Compound	Space group	Theory	Result	lab value
N2 O4	P21/c	r²SCAN+rVV10 shifted to the HSE06 gap	principal refractive index at 589 nm (axis nearly normal to the ab plane) 1.64; refractive index along the b axis at 589 nm 1.88; index of refraction at 5° to the a-axis for a wavelength of 589 nm 1.96	-
Ba1 O4 S1	P21/c	r²SCAN shifted to the HSE06 gap	refractive index along the b axis at 589 nm 1.64; principal refractive index at 589 nm (axis nearly normal to the ab plane) 1.65; index of refraction at 6° to the a-axis for a wavelength of 589 nm 1.67	Ba1 O4 S1 (baryte, Pnma): refractive index 1.648 (at 589.3 nm)
F8 Li2 Rb1 Sn1	P-1	r²SCAN shifted to the HSE06 gap	589 nm refractive index along an indicatrix axis inclined at 33° to b 1.38; refractive index at 50° from [001] at a wavelength of 589 nm 1.38; index of refraction at 44° to the a-axis for a wavelength of 589 nm 1.52	-
GeAsP	P1	r²SCAN+rVV10 shifted to the HSE06 gap	refractive index at 23° from [001] at a wavelength of 589 nm 4.25; 589 nm refractive index along an indicatrix axis inclined at 34° to b 4.70; index of refraction at 36° to the a-axis for a wavelength of 589 nm 4.89	-
Li1 Ni1 O6 Pb2	P1	r²SCAN+U shifted to the HSE06 gap	refractive index at 56° from [001] at a wavelength of 589 nm 2.44; refractive index at 41° from [001] at a wavelength of 589 nm 2.78; index of refraction at 32° to the a-axis for a wavelength of 589 nm 3.01	-
Ge1 Rb4 S4	P42/nmc	r²SCAN+rVV10 shifted to the HSE06 gap	ordinary index n_o at 589 nm (E ⊥ c) 1.95; n (E ∥ c, λ = 589 nm) 1.93	-
As4 Ba3 Sn2	C2/c	r²SCAN+rVV10 shifted to the HSE06 gap	refractive index along the b axis at 589 nm 3.74; refractive index at 6° from [001] at a wavelength of 589 nm 3.82; refractive index at 589 nm nearly parallel to a* 3.93	-
Ca4SbTe2I	I4/mmm	r²SCAN+rVV10 shifted to the HSE06 gap	ordinary index n_o at 589 nm (E ⊥ c) 2.89; n (E ∥ c, λ = 589 nm) 2.96	-
F6 Ga1 In1 Pb1	P312	r²SCAN shifted to the HSE06 gap	ordinary index n_o at 589 nm (E ⊥ c) 1.75; n (E ∥ c, λ = 589 nm) 1.72	-
β-UO2(SO4)	-	r²SCAN shifted to the HSE06 gap + spin-orbit coupling	RI at 589 nm (along a) 1.77; refractive index n for 589 nm light polarised normal to (001) 1.79; refractive index along the b axis at 589 nm 1.82	-
PbHfO3	Pbam	r²SCAN shifted to the HSE06 gap	RI at 589 nm (along a) 2.37; refractive index along the b axis at 589 nm 2.40; n (E ∥ c, λ = 589 nm) 2.39	-
C8H7ClO2	P21/c	r²SCAN+rVV10 shifted to the HSE06 gap	RI at 589 nm (along a) 1.61; refractive index along the b axis at 589 nm 1.77; refractive index n for 589 nm light polarised normal to (001) 1.89	-
Co2 F7 Na2	C2/m	r²SCAN+U shifted to the HSE06 gap	refractive index at 10° from [001] at a wavelength of 589 nm 1.72; refractive index along the b axis at 589 nm 1.82; index of refraction at 25° to the a-axis for a wavelength of 589 nm 2.00	-
Cs1 F6 Fe1 Ga1	Imma	r²SCAN+U shifted to the HSE06 gap	RI at 589 nm (along a) 1.51; refractive index along the b axis at 589 nm 1.50; n (E ∥ c, λ = 589 nm) 1.51	-
Ag1 C2 Na2 O6	P21/c	r²SCAN shifted to the HSE06 gap	index of refraction at 30° to the a-axis for a wavelength of 589 nm 1.81; refractive index at 54° from [001] at a wavelength of 589 nm 1.90; refractive index along the b axis at 589 nm 2.28	-
Au1 Cl1 Cs1 I2	I4/mmm	r²SCAN+rVV10 shifted to the HSE06 gap	ordinary index n_o at 589 nm (E ⊥ c) 0.91; n (E ∥ c, λ = 589 nm) 2.17	-
monoclinic InSe	C2/m	r²SCAN+rVV10 shifted to the HSE06 gap	refractive index n for 589 nm light polarised normal to (001) 3.32; refractive index along the b axis at 589 nm 3.43; RI at 589 nm (along a) 4.32	-
Cl6 In1 K2 Pm1	R3	r²SCAN+rVV10 shifted to the HSE06 gap	ordinary index n_o at 589 nm (E ⊥ c) 1.78; n (E ∥ c, λ = 589 nm) 1.77	-
Na3Sr3GaP4	P63mc	r²SCAN+rVV10 shifted to the HSE06 gap	ordinary index n_o at 589 nm (E ⊥ c) 2.93; n (E ∥ c, λ = 589 nm) 2.96	-
C22H36N4O8	P-1	r²SCAN+rVV10 shifted to the HSE06 gap	index of refraction at 22° to the a-axis for a wavelength of 589 nm 1.55; 589 nm refractive index along an indicatrix axis inclined at 47° to b 1.71; refractive index at 29° from [001] at a wavelength of 589 nm 1.76	-
B9 Rb4 Se9	P-1	r²SCAN shifted to the HSE06 gap	index of refraction at 11° to the a-axis for a wavelength of 589 nm 2.09; refractive index at 40° from [001] at a wavelength of 589 nm 2.11; 589 nm refractive index along an indicatrix axis inclined at 41° to b 2.12	-
Au4 Hf2 Sn4 Zr1	I-42m	r²SCAN shifted to the HSE06 gap	ordinary index n_o at 589 nm (E ⊥ c) 5.39; n (E ∥ c, λ = 589 nm) 5.77	-
KCaUCl6	P-31c	r²SCAN+U shifted to the HSE06 gap	ordinary index n_o at 589 nm (E ⊥ c) 1.69; n (E ∥ c, λ = 589 nm) 1.66	-
Ce1 Li2 Pb1 Se4	P2/m	r²SCAN shifted to the HSE06 gap	index of refraction at 45° to the a-axis for a wavelength of 589 nm 2.96; refractive index along the b axis at 589 nm 3.13; refractive index at 24° from [001] at a wavelength of 589 nm 3.33	-